At the r²SCAN+SOC level, ZrNb2Si3Ge3 [C2] shows a unit cell volume of 287.3 Å³ and a number of atoms in the cell of 18.
At the r²SCAN+D4 level, Li2Ag4Te3 [P-3m1] shows a unit cell volume (Z = 1) of 213.7 Å³.
According to MACE-MPA-0 (machine-learned potential), Sc$_5$AlN$_6$ [P-3m1, No. 164] has a conventional cell volume of 132.0 Å³ and a number of formula units Z of 1.
At the DFT-r2SCAN level, La$_2$PtSi$_3$ [P6/mmm, No. 191] shows a unit cell volume of 264.1 Å³ and a number of atoms in the cell of 12.
According to MACE-MPA-0+D3(BJ) (machine-learned potential), Mg2HfZrTi2O10 [Cm] has a unit cell volume of 401.0 Å³, a number of atoms in the cell of 32 and a volume per atom of 12.53 Å³.
According to DFT-r2SCAN, LiCrAl6 [P4/mmm] has a unit cell volume of 121.8 Å³, a number of formula units Z of 1 and a volume per atom of 15.23 Å³.
According to DFT-r2SCAN, Hf$_2$ZrAu$_4$Sn$_4$ [I-42m, No. 121] has a volume of the unit cell (22 atoms) of 530.0 Å³.
At the MEAM (force field) level, CoAl$_2$ [P-3m1, No. 164] (remark: doubtful: it relaxed to a cell whose proportions differ from the given one's by over 8%) shows a volume of the conventional unit cell of 41.71 Å³ and a number of formula units Z of 1.